Calculated properties

Within MACE-MPA-0 (machine-learned potential), Sr2NiAu3Zn4 (Amm2) is found to have a volume of the conventional unit cell (Z = 2) of 422.6 Å³.

Within r2SCAN, ZrNbMoIr (F-43m) is found to have a volume of the conventional unit cell of 273.0 Å³ and a number of formula units Z of 4.

Within r2SCAN, CoFe (Pm-3m) is found to have a volume of the conventional unit cell (Z = 1) of 22.89 Å³.

CaNb2O6 (C2/m) was studied in PBEsol (remark: doubtful: the cells may differ in a second way, such as a distortion that only some of them made, so their differences needn't come from the stated change), where its volume of the conventional unit cell (Z = 2) equals 245.5 Å³ and its volume per atom equals 13.64 Å³.